Simulation summary

- Y3ZnC (Pm-3m): r2SCAN meta-GGA principal EFG component Vzz at the Y site -24.2 ×10²¹ V/m², asymmetry parameter η of the Y EFG tensor 0.00, principal EFG component Vzz at the Zn site 0.00 ×10²¹ V/m², principal EFG component Vzz at the C site 0.00 ×10²¹ V/m²